Simulation summary

hybrid DFT (HSE06) run on ordered ZnGe0.5Si0.5N2 (I-4, #82), Li_{Zn}, site 2c at 0 0.5 0.25 (remark: further charges may be stable) finished: (0/1-) acceptor level above the valence band = 0.61 eV, (0/1-) acceptor level below the conduction band = 3.39 eV
r²SCAN with HSE06 band edges run on hexagonal YInO3 (P6_3cm, #185), In_{Y}, site 4b at 1/3 2/3 0.04 finished: (1+/0) donor level above the valence band = 0.61 eV, (1+/0) donor level below the conduction band = 2.96 eV